Simulation summary

## KY2CuS4 (Cmcm, No. 63)
r2SCAN+rVV10 results
unit cell volume (Z = 4): 716.8 Å³
volume per atom: 22.40 Å³